When Cd$_3$TeS$_2$ (C2) is calculated with PBEsol, the conventional cell volume is 580.5 Å³ and the number of atoms in the cell is 24. We ran MACE-MPA-0 (machine-learned potential) on Na$_2$TaNbO$_6$ (P4/mmm) and found that its conventional cell volume is 127.5 Å³, its number of formula units Z is 1 and its volume per atom is 12.75 Å³. We ran r²SCAN on Y$_3$Sc$_2$InAs$_6$ (P3m1) and found that its conventional cell volume is 276.3 Å³, its number of atoms in the cell is 12 and its volume per atom is 23.02 Å³. When LaIrS$_3$ (Cmcm) is calculated with r²SCAN, the conventional cell volume is 390.0 Å³ and the number of formula units Z is 4. We ran rev-vdW-DF2 on SrGe$_2$P$_2$ (R$\bar{3}$m) and found that its conventional cell volume (hexagonal axes, Z = 3) is 333.8 Å³. When Au$_2$Cu$_2$Sn (I4mm) is calculated with HSE06, the conventional cell volume is 166.9 Å³ and the number of atoms in the cell is 10. When Mo$_3$SeCl$_7$ (P3m1) is calculated with rev-vdW-DF2, the conventional cell volume is 243.6 Å³ and the number of atoms in the cell is 11. When Ba$_4$SiCl$_4$ (C2/m) is calculated with PBEsol, the conventional cell volume (18 atoms) is 693.4 Å³. We ran BEEF-vdW on CaPd$_2$P$_4$ (I4/mmm) and found that its conventional cell volume (Z = 2) is 274.2 Å³. We ran LDA on ScNbC2 (R-3m) and found that its conventional cell volume (hexagonal axes) is 135.6 Å³, its number of formula units Z is 3 and its volume per atom is 11.30 Å³. When KNaTiF$_6$ (P312) is calculated with LDA, the conventional cell volume (Z = 1) is 135.9 Å³. When Ba3Y2P4 (P-1) is calculated with r²SCAN, the conventional cell volume (72 atoms) is 2345 Å³. When InTe (P-6m2) is calculated with r²SCAN+rVV10, the conventional cell volume (8 atoms) is 287.5 Å³. When TiO2 (Fd-3m) is calculated with SevenNet-0 (machine-learned potential), the conventional cell volume is 594.2 Å³ and the number of atoms in the cell is 24. We ran r²SCAN on Ca2WN3 (P-1) and found that its conventional cell volume is 183.1 Å³, its number of atoms in the cell is 12 and its volume per atom is 15.26 Å³. When CuTi$_3$S$_6$ (P$\bar{3}$m1) is calculated with r²SCAN, the conventional cell volume is 181.4 Å³, the number of formula units Z is 1 and the volume per atom is 18.14 Å³. When MgAg$_2$Cd (Fm$\bar{3}$m) is calculated with PBE, the conventional cell volume is 302.9 Å³, the number of atoms in the cell is 16 and the volume per atom is 18.93 Å³. When TaSi$_2$P$_2$ (R3m) is calculated with r²SCAN, the conventional cell volume (hexagonal axes, 15 atoms) is 288.2 Å³ and the volume per atom is 19.21 Å³. We ran r²SCAN on RaRhP (P2$_1$3) and found that its conventional cell volume (Z = 4) is 287.8 Å³. When CaHfRh (P4/nmm) is calculated with r²SCAN, the conventional cell volume (6 atoms) is 147.0 Å³. We ran PET-OMAD-S (machine-learned potential) on ZnHg5Te6 (P1) and found that its conventional cell volume is 350.7 Å³, its number of formula units Z is 1 and its volume per atom is 29.23 Å³. We ran r²SCAN on La$_8$PtZn$_2$ (C2/m) and found that its conventional cell volume (Z = 2) is 676.9 Å³. When barium fluorozirconate (BaZrF$_6$) (Cmme) is calculated with PBEsol, the conventional cell volume is 474.0 Å³ and the number of atoms in the cell is 32. We ran r²SCAN on TiNbSnB (P-6m2) and found that its conventional cell volume (8 atoms) is 129.0 Å³. We ran r²SCAN on CuSi$_2$O$_5$ (Pnnm) and found that its conventional cell volume is 434.2 Å³, its number of atoms in the cell is 32 and its volume per atom is 13.57 Å³. When B1 indium mononitride is calculated with GFN1-xTB (tight binding), the conventional cell volume is 114.7 Å³ and the number of formula units Z is 4. We ran r²SCAN on KIrSeS (P3m1) and found that its conventional cell volume is 87.08 Å³ and its number of atoms in the cell is 4. When Cs2BaCd2O4 (C2/m) is calculated with r²SCAN, the conventional cell volume is 407.3 Å³ and the number of formula units Z is 2. When Cu$_4$SiGeTe$_6$ (Cm) is calculated with r²SCAN, the conventional cell volume is 634.3 Å³ and the number of formula units Z is 2. When Sr$_2$Mn$_3$As$_2$O$_2$ (I4/mmm) is calculated with r²SCAN+rVV10, the conventional cell volume is 312.8 Å³ and the number of atoms in the cell is 18. We ran r²SCAN on Ba2Au5Al5 (Amm2) and found that its conventional cell volume (Z = 2) is 514.6 Å³. When ZrTiRuN3 (P312) is calculated with HSE06, the conventional cell volume (Z = 2) is 124.9 Å³ and the volume per atom is 10.40 Å³.